First-principles data

| crystal | symmetry | case | functional | remark | result | experiment |
|---|---|---|---|---|---|---|
| antifluorite rubidium telluride | Fm-3m, No. 225 | - | r2SCAN+rVV10 | - | energy above hull (E_hull) 8 meV per atom; E_coh 2.58 eV/atom; density 3.26 g/cm^3; spin-orbit-corrected formation energy per atom -1.186 eV/atom | Rb2Te (phase not stated): density = 3.62 g/cm³ (pycnometric) |
| Co2CrS4 | P-42m, No. 111 | - | r2SCAN+rVV10 | doubtful: the run may have ended in a false, metastable or unconverged electronic or spin state | maximum phonon frequency at Γ (simulation cell) 494.8 cm-1 | - |
| CaGaGe | P6_3/mmc, No. 194 | - | r²SCAN | - | 4p-projected electron count per Ge site in the occupied bands 3.4; occupied Ge 4p band center relative to the Fermi level -3.09 eV | - |
| Tc12Fe17 | I-43m, No. 217 | - | r²SCAN | - | highest magnetic moment on any atom 3.40 μB; magnetization 1.03 T; magnitude of the spin polarization at the Fermi level 29 %; energy change from FM to the most stable non-FM ordering -16 meV per magnetic atom | - |
| SrInGe | P6_3/mmc, No. 194 | - | r²SCAN | - | L* value 75; color coordinate a* 0.00; CIE b* 2; C*ab 2 | - |
| Mg3ZnO4 | Pmmm, No. 47 | (100)-plane biaxial strain: +2%, cell clamped out of plane | GGA-PBEsol | - | strain energy 8.808 meV per atom; direction-averaged in-plane stress σip (positive for tension) 7.551 GPa | - |
| rhombohedral indium monoselenide (0001) on top of bixbyite holmium oxide (110) | - | - | r2SCAN+rVV10 with HSE06 band edges | 4f levels left out | valence band offset Ev(film) − Ev(substrate) 0.682 eV; conduction band offset Ec(film) − Ec(substrate) -3.73 eV | - |
| C22H16O2 | Pc, No. 7 | - | r2SCAN+rVV10 | - | minimum C–H interatomic distance 1.08 Å; minimum C–O interatomic distance 1.22 Å; distance between nearest carbon atoms 1.35 Å | - |
| Chevrel-phase TlMo6Se8 | - | - | r²SCAN | - | elastic shear modulus 19 GPa; modulus of elasticity 50 GPa | - |
| C21H14O5 | P-1 | - | HSE | - | calculated smallest valence-to-conduction band separation at the same k-point 3.21 eV; calculated SOC-corrected band gap 3.07 eV | - |
| V5P2N | Pbam, No. 55 | - | r²SCAN | - | mean net atomic charge of V from Bader analysis 1.01 e; mean net atomic charge of P from Bader analysis -1.67 e; mean net atomic charge of N from Bader analysis -1.72 e | - |
| Ba2ZrTiO6 | Fm-3m, No. 225 | zirconium antisite on the barium site, at the chemical potential limit most favorable to the defect | r2SCAN with HSE06 band edges | further charges may be stable | ΔHf (EF = E_VBM + Eg/2) -0.72 eV | - |